| Compound | Space group | System | Method | Surface semilocal IP [eV] | Surface semilocal EA [eV] |
|---|---|---|---|---|---|
| (010)-oriented orthorhombic Al2ZnGeN4 surface | No. 31 | atoms: as cut | DFT-r2SCAN | 6.40 | 2.83 |
| (10-10)-oriented hexagonal ZnSrOTe surface | No. 186 | atoms: as cut | r2SCAN+rVV10 | 4.58 | 2.01 |